Formula  Space group  Method  Result
Fe1 Ru1 Te4  P2/m  DFT-r2SCAN  isochoric heat capacity CV at T = 50 K 37.2 J/(mol K); isochoric heat capacity CV at T = 100 K 93.6 J/(mol K); isochoric heat capacity CV at T = 200 K 131.4 J/(mol K); isochoric heat capacity CV at T = 298 K 141.0 J/(mol K); isochoric heat capacity CV at T = 600 K 147.6 J/(mol K); isochoric heat capacity CV at T = 1000 K 148.8 J/(mol K)
O4 V1 Zr1  P2/c  r2SCAN+U  isochoric heat capacity CV at T = 50 K 7.8 J/(mol K); isochoric heat capacity CV at T = 100 K 34.8 J/(mol K); isochoric heat capacity CV at T = 200 K 82.8 J/(mol K); isochoric heat capacity CV at T = 298 K 109.2 J/(mol K); isochoric heat capacity CV at T = 600 K 136.8 J/(mol K); isochoric heat capacity CV at T = 1000 K 144.6 J/(mol K)
Bi1 P5 Y7  Cmcm  r2SCAN+rVV10  hull distance 0.0 meV/atom; energy of cohesion 5.56 eV/atom; DOS at the Fermi level 0.29 per eV per atom; γ_bare 9.0 mJ/(mol K²); ρ 5.12 g/cc; formation enthalpy with spin-orbit coupling -1.659 eV/atom
CuGePS  R3m  DFT-r2SCAN  isochoric heat capacity CV at T = 50 K 21.2 J/(mol K); isochoric heat capacity CV at T = 100 K 48.0 J/(mol K); isochoric heat capacity CV at T = 200 K 77.6 J/(mol K); isochoric heat capacity CV at T = 298 K 88.4 J/(mol K); isochoric heat capacity CV at T = 600 K 96.8 J/(mol K); isochoric heat capacity CV at T = 1000 K 98.8 J/(mol K)